Calculated properties

Compound & Space group & Theory & Result \\
\hline
BaCd3Br8 & R-3m & r²SCAN+rVV10 & unit cell volume (hexagonal axes) 1147 Å³; number of formula units Z 3 \\
hexagonal Ti$_5$Ge$_3$O & P6$_3$/mcm & DFT (r2SCAN) & unit cell volume (Z = 2) 253.8 Å³; volume per atom 14.10 Å³ \\
MgAlBr6 & Fm-3m & AM05 & unit cell volume 1073 Å³; number of atoms in the cell 32 \\
tetragonal Ta$_2$AuAl & I4/mmm & DFT (LDA) & unit cell volume 129.4 Å³; number of atoms in the cell 8 \\
trigonal ScCu$_2$InO$_4$ & P-3m1 & MACE-MPA-0+D3(BJ) (machine-learned potential) & cell volume 107.3 Å³; number of formula units Z 1; volume per atom 13.41 Å³ \\
orthorhombic Cd$_3$Be$_{12}$PoTe$_{14}$ & Imm2 & DFT (r2SCAN) & cell volume V 1498 Å³; number of formula units Z 2; volume per atom 24.96 Å³ \\
tetragonal NaCePuCl$_6$ & P4$_2$nm & r²SCAN+U & cell volume V 562.7 Å³; number of atoms in the cell 18; volume per atom 31.26 Å³ \\
tetragonal Pd$_2$AuAl & P4/mmm & HSE03 & cell volume (4 atoms) 60.79 Å³; volume per atom 15.20 Å³ \\
monoclinic Y$_3$AlTe & C2/m & r²SCAN+rVV10 & unit cell volume (20 atoms) 574.8 Å³ \\
tetragonal NaSrBiI$_2$ & P4/nmm & r²SCAN+rVV10 & unit-cell volume 360.5 Å³; number of atoms in the cell 10 \\
FeIrBr6 & C2 & r²SCAN+U+rVV10 & unit cell volume (Z = 2) 428.6 Å³; volume per atom 26.79 Å³ \\
orthorhombic niobium tribromide (NbBr$_3$) & Pmmn & r²SCAN+D4 & volume of the conventional unit cell (Z = 4) 477.4 Å³ \\